Crystal	Symmetry	Case	Functional	Remark	Result
Zr2CN	P4/mmm, No. 123	-	DFT (r2SCAN)	-	ρ 6.89 g/cm3; energy relative to competing phases 9 meV/atom; cohesive energy E_c 7.47 eV atom⁻¹; DOS at the Fermi level 0.24 per eV per atom
K3Ce2NpSe6	C2/m, No. 12	-	r2SCAN+rVV10	-	number of electrons in occupied 3p states per K atom 6.0; occupied K 3p band centre relative to the VBM -14.41 eV; number of electrons in occupied 5d states per Ce atom 1.7; number of electrons in occupied 4f states per Ce atom 1.2; occupied Ce 4f band centre relative to the VBM -0.24 eV; number of electrons in occupied 6d states per Np atom 1.9
C18H10Cl2N2O4	P21/c, No. 14	-	PET-OMAD-S+D3(BJ) (machine-learned potential)	without LO-TO splitting	highest Γ-point phonon frequency 3122 cm^-1
YHfAu4	P4/mmm, No. 123	-	DFT (r2SCAN)	-	shear modulus 51.3 GPa; E 137 GPa; Poisson's ratio (μ) 0.34; ρ 15 g/cm3; inverse volume compressibility 138 GPa; elastic anisotropy (universal index) 1.2
rhombohedral InSe(0001) covered by tetragonal TlInTe2(110)	-	-	r2SCAN+rVV10	-	separation work 0.22 J/m2; closest atomic contact across the interface 3.58 angstrom; dipole-induced potential shift at the interface -0.09 eV
In2AlSb3	I-4m2	Mn on In's site, in the growth that favours it most	r2SCAN+rVV10 with HSE06 band edges	-	defect formation energy at the valence band maximum (q = -2) 2.76 eV
2H-WS2	-	W-site Ni (NiW), at the chemical potential limit most favorable to the defect	r2SCAN+rVV10 with HSE06 band edges	-	defect formation energy at the valence band maximum (q = +2) 3.57 eV; defect formation energy at the valence band maximum (q = +1) 3.12 eV; defect formation energy at the valence band maximum (q = 0) 3.08 eV; defect formation energy at the valence band maximum (q = -1) 3.78 eV; defect formation energy at the valence band maximum (q = -2) 5.08 eV; defect formation energy at the valence band maximum (q = -3) 6.96 eV
Sc3HfAl8(01-12) surface	R3m, No. 160	top layer 2 Sc, then 2 Al	DFT (r2SCAN)	-	vacuum work function 3.60 eV